TiIr3Al2(116) surface [P4/mmm] | r2SCAN | workfunction: 4.38 eV
CaAuGa(201) surface [Pnma] | r2SCAN | workfunction: 3.31 eV
Sc2Cu2Zn3(010) surface [C2/m], Sc2Cu2Zn3-terminated, with Sc2Cu2Zn3 beneath | r2SCAN | workfunction: 4.19 eV
ZrSi [I41/amd], (112) surface | r2SCAN | workfunction: 4.15 eV
Ba3InGaSn2(101) surface [Imm2], In-terminated, with Ga beneath | r2SCAN | workfunction: 3.38 eV
Ca4Ag3Sn [R-3m], (0001) surface, ending in Ca over Ag, Ca and Sn | r2SCAN | workfunction: 2.48 eV
CaGeN(110) surface [P4/nmm] | r2SCAN | workfunction: 2.89 eV
CaLaCuAl7(112) surface [P4mm], Al-terminated, with Al and CaLaAl4 beneath | r2SCAN | workfunction: 4.10 eV
DyCu2Ge2 [I4/mmm], (001) surface, ending in half a plane of Dy over Ge | r2SCAN | workfunction: 3.25 eV
GeSeTe, two-dimensional crystal | PBEsol+SOC (remark: doubtful) | workfunction: 5.11 eV
L12 YTl3(110) surface | r2SCAN | workfunction: 3.80 eV
ScW2C3(10-11) surface [P63/mmc] | r2SCAN | workfunction: 4.18 eV
Sc3ZrO(100) surface [Cm], O-terminated, with Zr beneath | r2SCAN | workfunction: 3.71 eV
HgSn3SbAs [P21/m], (001) surface | r2SCAN+rVV10 | workfunction: 4.22 eV
HfAg(101) surface [P4/nmm], Ag-terminated, with Ag beneath | r2SCAN | workfunction: 3.99 eV
Na3Ta8N12(001) surface [C2/m] | r2SCAN | workfunction: 2.65 eV
La6P2Se3S(001) surface [C2/m], La-terminated, with Se, La, P, La, Se, La and P beneath | r2SCAN+rVV10 | workfunction: 2.96 eV
NiCoCr4S8 [F-43m], (100) surface, ending in Cr2S4 over Co, Cr2S4 and Ni | r2SCAN | workfunction: 5.86 eV
Sc2PdCu(110) surface [P4/mmm], 6.9 Å film | HSE06 | workfunction: 3.40 eV
CrSi2-type HfSn2(0001) surface, HfSn2-terminated, with HfSn2 beneath | r2SCAN | workfunction: 4.01 eV
Cr3RhN(100) surface [Pm-3m], Cr2N-terminated, with CrRh beneath | r2SCAN | workfunction: 4.06 eV
FeTi2(PO4)3 [R-3c], (10-11) surface, ending in half a plane of PO2 over O | r2SCAN | workfunction: 5.80 eV
monoclinic NbTe2(10-1) surface [C2/m], Te-terminated, with Nb beneath | r2SCAN+rVV10 | workfunction: 5.04 eV
TiTaWAl, (110) film, about 12 Å thick, with Ag for the outermost Al | HSE06 | workfunction: 4.72 eV